DFT results

Crystal & Symmetry & System & Theory & Remark & Result \\
\hline
V₂SiO₄ & Pnma, No. 62 & at 300 K & r²SCAN+U & - & lattice thermal conductivity 20 W/(m K); isotopically pure lattice thermal conductivity 20 W/(m K); lattice thermal conductivity in 100 nm grains 10 W/(m K); lattice thermal diffusivity 7.7 mm²/s; isochoric heat capacity 2.59 MJ/(m³ K); heat capacity weighted anharmonic linewidth percent of frequency 0.73 \\
CaTaO2 & C2/m & - & OFR2 & - & volume 11.6 Å³ per atom \\
orthorhombic Ca₃SiO (110) on a hexagonal ZnO (0001)A substrate & - & - & r²SCAN+rVV10 & - & work of separation 2.24 J/m²; shortest distance across 2.22 Å; interface dipole -0.983 eV \\
TaFeCoGa & F-43m, No. 216 & (111) surface plane, terminated by a half layer of Fe over Ga & r²SCAN & - & work function 3.92 eV \\
La2MgZn & P4/mmm & - & r²SCAN & - & wavelength (dip in reflectance) 520 nm; reflectance (dip in reflectance) 58 % \\
CaMgZn & Pbcm & - & r²SCAN & - & states at the Fermi level 0.47 per eV per atom \\
BaPmAgTe₃ & Cmcm, No. 63 & - & HSE06 & 4f levels left out & calculated least direct gap 1.60 eV; calculated band gap with spin-orbit coupling 1.07 eV; calculated least direct gap with spin-orbit coupling 1.42 eV \\
BaSrMgB₂S₆ & Cm, No. 8 & -1% biaxial strain in the (100) plane & r²SCAN & - & lowest optical phonon at the zone centre (negative if imaginary) -45.65 cm⁻¹; mean electronic relative permittivity 4.713; long-wavelength refractive index (mean over directions) 2.171 \\
La₂ScPt₄Ga₃ & P-4m2, No. 115 & - & r²SCAN & - & electrons per atom (filled shells, Pt 5d) 8.9; band centre from the Fermi level (filled shells, Pt 5d) -3.74 eV; electrons per atom (filled shells, Ga 4s) 1.2; band centre from the Fermi level (filled shells, Ga 4s) -6.94 eV; electrons per atom (filled shells, Ga 4p) 2.3; band centre from the Fermi level (filled shells, Ga 4p) -3.14 eV \\
BaGe₂O₅ & Cmce, No. 64 & Ge vacancy defect (Vac_Ge), site 8f at 0 -0.0 0.36 & r²SCAN with HSE06 band edges & - & transition level above valence band (+2/+1) 0.97 eV; transition level below conduction band (+2/+1) 2.94 eV; transition level above valence band (+1/0) 1.67 eV; transition level below conduction band (+1/0) 2.24 eV; transition level above valence band (0/-1) 2.26 eV; transition level below conduction band (0/-1) 1.65 eV \\
Sr₂AuP & R3m, No. 160 & - & PBEsol+D3(BJ) & - & energy relative to the Fm-3m structure 151.9 meV/atom \\
C49 TiSi₂ & Cmcm, No. 63 & - & r²SCAN & - & percent change of axes for 1 percent of volume (a) 0.26; percent change of axes for 1 percent of volume (b) 0.53; percent change of axes for 1 percent of volume (c) 0.21 \\
Li₄SiGeS₆ & Cm, No. 8 & -1.5% biaxial strain in the (001) plane & PET-MAD-S 1.6 (machine-learned potential) & - & volume 19.3 Å³ per atom \\
InGaAl₂Sb₄ & Cm, No. 8 & - & PBEsol & - & bulk modulus 50 GPa \\
PbSi₃C₃Sn & Pm, No. 6 & on the lattice of GeSi3C3Sn & r²SCAN & - & density of states within about 0.2 eV of the Fermi level 0.172 states/eV per atom \\
CrB & Pnma, No. 62 & - & r²SCAN & metallic, and in good metals electrons carry most of the heat & bulk over shear modulus 1.06; longitudinal sound speed 8.58 km/s; transverse sound speed 5.54 km/s; mean sound speed 6.08 km/s; Debye temperature 890 K; minimum lattice thermal conductivity 2.6 W/(m K) \\